GGA-PBEsol predicts that ZnPt6La2 (space group P-3m1) has a unit cell volume of 165.9 Å³, a number of atoms in the cell of 9 and a volume per atom of 18.44 Å³.
vdW-DF-cx gives Ni3PtCo3W (space group P-4m2) a unit cell volume of 92.31 Å³, a number of atoms in the cell of 8 and a volume per atom of 11.54 Å³.
rev-vdW-DF2 predicts that bcc Ba has a unit cell volume of 118.4 Å³, a number of atoms in the cell of 2 and a volume per atom of 59.22 Å³.
DFT-LDA predicts that chalcopyrite GaCuSe2 has a unit cell volume (16 atoms) of 337.7 Å³.
r²SCAN gives ordered Sn0.2Ge0.1Si0.7 (space group R3m) a unit cell volume (hexagonal axes) of 693.1 Å³, a number of atoms in the cell of 30 and a volume per atom of 23.10 Å³.
r²SCAN gives K2MoO7S (space group Cc) a unit cell volume of 720.7 Å³, a number of atoms in the cell of 44 and a volume per atom of 16.38 Å³.
GGA-PBEsol predicts that Mo6SiGe (space group Pm-3) has a unit cell volume of 116.9 Å³, a number of atoms in the cell of 8 and a volume per atom of 14.61 Å³.
DFT-LDA predicts that BiAs (space group R3m) has a unit cell volume (hexagonal axes, Z = 3) of 160.8 Å³.
PET-OMat-S (machine-learned potential) gives Rh (space group Cmcm) a unit cell volume (4 atoms) of 56.52 Å³.
r²SCAN gives Y2ON (space group P4/mmm) a unit cell volume (Z = 1) of 56.68 Å³.
LAK predicts that K2Mn(SO4)2·2H2O (space group P-1) has a unit cell volume (Z = 2) of 443.1 Å³.
HSE predicts that VZr2N3 (space group Amm2) has a unit cell volume (Z = 2) of 131.4 Å³.
MACE-MPA-0 (machine-learned potential) gives Ga3Ba4Si (space group Pmm2) a unit cell volume (8 atoms) of 280.3 Å³.
r²SCAN predicts that CaTaN2 (space group R-3m) has a unit cell volume (hexagonal axes) of 144.1 Å³ and a number of formula units Z of 3.
r2SCAN+rVV10 gives Bi4RuI2 (space group I4/m) a unit cell volume (Z = 4) of 959.3 Å³.
r2SCAN+U+rVV10 predicts that TiAg2Cl6 (space group P42/mnm) has a unit cell volume (18 atoms) of 423.9 Å³.